Simulation summary

half-Heusler TaCoSn (space group F-43m), (110) surface, ending in TaCoSn over TaCoSn by r²SCAN -> surface energy per unit area 2.42 J/m²
Rb₂CoF₄(001) slab (space group I4/mmm) by r²SCAN -> surface energy per unit area 0.16 J/m²
LaCoGe(001) slab (space group P4/nmm) by r²SCAN -> surface energy per unit area 0.45 J/m²
YCo4Si (space group Cmmm), (010) surface by r²SCAN -> surface energy per unit area 1.60 J/m²
Y3Ge7 (space group Cmmm), (151) surface by r²SCAN -> surface energy per unit area 0.70 J/m²
LiCuVO4 (space group Imma), (001) surface, ending in half a plane of Li over 2 O by r²SCAN -> surface energy per unit area 0.47 J/m²
TbMnSi(001) slab (space group P4/nmm), outermost layer Tb, subsurface Si by r²SCAN -> surface energy per unit area 1.03 J/m²
Hf₃Ru₃SiAs₂(10-10) slab (space group P-62m) by r²SCAN -> surface energy per unit area 1.98 J/m²
Ta₂VO₆(001) slab (space group P4₂/mnm), outermost layer a half layer of VO₂, subsurface TaO₂ by r²SCAN+U -> surface energy per unit area 1.61 J/m²
Ti2WAl (space group Fm-3m), (110) surface, 6.7 Å film by HSE12 (remark: doubtful: it includes the strain energy of another functional's geometry) -> surface energy per unit area 2.49 J/m²
Ti₃Nb₂Ge₃(10-10) slab (space group P6₃/mcm) by r²SCAN -> surface energy per unit area 2.03 J/m²
RhAl₄Ge(110) slab (space group I4₁/amd), film thickness 4.2 Å by r²SCAN -> surface energy per unit area 1.29 J/m²